Simulation summary

We ran MACE-MPA-0+D3(BJ) (machine-learned potential) on Ga₂AsSb [Pmc2₁] and found that its unit cell volume is 205.6 Å³ and its number of formula units Z is 2. When gamma-Nb₅Si₃ is calculated with DFT-PBEsol, the unit cell volume is 254.7 Å³ and the number of atoms in the cell is 16. When MoTiZr₂Si₄ [Pm] is calculated with DFT-r2SCAN, the unit-cell volume (Z = 1) is 128.0 Å³ and the volume per atom is 16.00 Å³. We ran optB86b-vdW on ScSbSe₃ [R3m] and found that its unit-cell volume (hexagonal axes) is 380.9 Å³, its number of formula units Z is 3 and its volume per atom is 25.39 Å³. When TiCoNiSi6 [P3m1] is calculated with PET-MAD-S 1.6 (machine-learned potential), the unit cell volume (9 atoms) is 125.3 Å³. We ran DFT-r2SCAN on monoclinic WCaSr₂O₆ and found that its unit-cell volume is 277.2 Å³ and its number of formula units Z is 2. When Sn₃PbTe₄ [Cmmm] is calculated with optB88-vdW, the volume of the unit cell is 548.0 Å³, the number of atoms in the cell is 16 and the volume per atom is 34.25 Å³. We ran r²SCAN+rVV10 on cubic perovskite PbKCl₃ and found that its unit cell volume is 176.6 Å³ and its number of formula units Z is 1. When Al₆AuBa [P4/mmm] is calculated with rSCAN, the conventional cell volume is 169.8 Å³ and the number of formula units Z is 1. We ran DFT-r2SCAN on Sc₃Na₃GeO₈ [R-3m] and found that its unit cell volume (hexagonal axes, 45 atoms) is 540.9 Å³. We ran MS2 on Ga₂AlInP₃As [Pm] and found that its volume of the conventional unit cell (8 atoms) is 178.9 Å³. When Al₄Gd₃SmO₁₂ [Pm] is calculated with DFT-r2SCAN, the unit cell volume is 207.6 Å³ and the number of atoms in the cell is 20. When SiO₂ [P2₁] is calculated with MACE-MPA-0 (machine-learned potential), the unit cell volume is 189.6 Å³, the number of atoms in the cell is 12 and the volume per atom is 15.80 Å³. When Ni₄PdSr [P-6m2] is calculated with DFT-PBEsol, the cell volume (Z = 1) is 88.79 Å³ and the volume per atom is 14.80 Å³. When Mg₂PCl [P-6m2] is calculated with PET-OMAD-S+D3(BJ) (machine-learned potential), the volume of the unit cell is 86.35 Å³ and the number of formula units Z is 1. We ran r²SCAN+D3(BJ) on Hf₅Se₆Te₄ [Cm] and found that its cell volume V is 839.2 Å³ and its number of formula units Z is 2. We ran MACE-MPA-0 (machine-learned potential) on Ca₆Pd₂SbAu₃ [Immm] and found that its unit cell volume (24 atoms) is 583.2 Å³. We ran DFT-PBEsol on InAl3As4 [Pmm2] and found that its volume of the conventional unit cell is 192.2 Å³ and its number of formula units Z is 1. When SiC [P-6m2] is calculated with PET-OMAD-S (machine-learned potential), the cell volume is 17.80 Å³, the number of atoms in the cell is 2 and the volume per atom is 8.900 Å³. When Ti₆Li₂O₁₃ [C2/m] is calculated with DFT-HSE06, the conventional cell volume (Z = 2) is 515.3 Å³ and the volume per atom is 12.27 Å³. We ran DFT-r2SCAN on Be₁₂W [I4/mmm] and found that its unit cell volume (26 atoms) is 217.1 Å³. When GaAcGe [P6₃/mmc] is calculated with DFT-r2SCAN, the unit-cell volume (6 atoms) is 152.6 Å³. When V₄TiB₄P₃ [P-6m2] is calculated with r²SCAN+rVV10, the conventional cell volume (12 atoms) is 126.1 Å³ and the volume per atom is 10.51 Å³. We ran r²SCAN+D3(BJ) on NbF₅ [I4/m] and found that its unit cell volume is 164.1 Å³ and its number of atoms in the cell is 12.